monazite EuPO4 | HSE06+D3 | second-order elastic constant C33: 214 GPa | second-order elastic constant C44: 62.3 GPa | second-order elastic constant C66: 57.3 GPa
Zr4PdZn (I422, #97) | r²SCAN | ρλ figure of merit along the worst transport axis: 17.3 ×10⁻¹⁶ Ω m²
Ba2CuO2Br (R-3m, #166) | HSE06 | high-frequency relative permittivity: 3.39 | index of refraction: 1.84 | birefringence: 0.059 | reflectivity below the band gap: 0.088 | electronic polarizability: 16.3 Å³ per formula unit
Mg2HfZn3, (101) slab, ~12 Å thick ({310} of the parent cubic lattice) | HSE06 | density of states within about 0.2 eV of the Fermi energy: 0.429 states/eV per atom
ScMn6Sn6 (P6/mmm, #191), single calcium impurity atom | r²SCAN (remark: it replaces Sc; with a chemical potential of -1.42 eV for the replaced atom) | solution energy relative to the elemental solute: -1.42 eV
WGeSi (I4mm, #107) | LDA | minimum optical phonon frequency ω_min at the Γ point (imaginary modes negative): 187.4 cm⁻¹
beta-Sr2SiO4 (P21/c, #14), O-site N, lattice site 4e (0.29, 0.0, 0.57), growth environment where the defect forms most readily | r²SCAN with HSE06 band edges | E_form (EF at midgap): 1.54 eV
ordered WSe1.5Te0.5 (P2/m, #10) | rVV10 (remark: without LO-TO splitting) | highest phonon wavenumber at q = 0 (without LO–TO splitting): 277 cm⁻¹
Ba2TiO4 (I4/mmm) | r²SCAN | electron mass m* in the basal (ab) plane: 0.49 mₑ
RhAu2Ga8 (C2/m, #12) | r²SCAN | interband contribution to ε2 at 0.5 eV: 122 | interband contribution to ε2 at 0.75 eV: 80 | interband contribution to ε2 at 1 eV: 60 | interband contribution to ε2 at 1.25 eV: 44 | interband contribution to ε2 at 1.5 eV: 37 | interband contribution to ε2 at 2 eV: 26
MgZr3PdPt2In2 (Amm2) | r²SCAN | unscreened Drude plasma energy: 3.14 eV | lowest of the three principal unscreened plasma energies: 1.36 eV | lowest bulk plasmon energy: 14.05 eV | −ε′/ε″ (633 nm): 0.04 | solar absorptance αs (opaque): 44 % | luminous transmittance T_lum for a 10 nm thin film: 20 %
C10H7ClN4O7 (P-1, #2) | HSE06 | calculated bandgap: 3.7 eV